Calculated properties

r²SCAN gives rhombohedral Ta2V3Mn [R-3m] a unit cell volume (hexagonal axes) of 259.5 Å³ and a number of formula units Z of 3. r²SCAN gives rhombohedral Cs2Zn3NpF12 [R-3m] a unit cell volume (hexagonal axes) of 939.1 Å³ and a number of atoms in the cell of 54. r²SCAN gives antiferroelectric sodium cyanide [Pmmn] a unit cell volume (Z = 2) of 94.32 Å³ and a volume per atom of 15.72 Å³. r2SCAN+D3(BJ)-ATM predicts that trigonal ZnGa2GeO6 [P-3m1] has a unit cell volume of 110.3 Å³ and a number of atoms in the cell of 10. r²SCAN gives hexagonal Ti2Nb3Ru [P6_3/mmc] a unit cell volume of 213.1 Å³, a number of atoms in the cell of 12 and a volume per atom of 17.76 Å³. HSE12 gives orthorhombic Y2CoRu2 [Immm] a unit cell volume (10 atoms) of 198.4 Å³ and a volume per atom of 19.84 Å³. MACE-MPA-0 (machine-learned potential) gives orthorhombic RuCoZn6 [Pmm2] a unit cell volume of 108.3 Å³ and a number of atoms in the cell of 8. r²SCAN gives rhombohedral La2Ag17 [R-3m] a unit cell volume (hexagonal axes) of 1129 Å³ and a number of formula units Z of 3. r²SCAN predicts that orthorhombic ThRu2Si2 [Fddd] has a unit cell volume of 730.4 Å³ and a number of atoms in the cell of 40. MACE-MPA-0+D3(BJ) (machine-learned potential) gives hexagonal diamond (carbon) a unit cell volume (4 atoms) of 22.84 Å³. PBEsol gives cubic sodium tantalate [Pm-3m] a unit cell volume (Z = 1) of 61.60 Å³ and a volume per atom of 12.32 Å³. HSE06+D3(BJ) gives monoclinic LiO8 [C2/m] a unit cell volume (18 atoms) of 180.6 Å³.